DFT results

Formula; Symmetry; Functional; Volume [Å³/atom]
La2Mg3Os; P4/mmm; r2SCAN; 26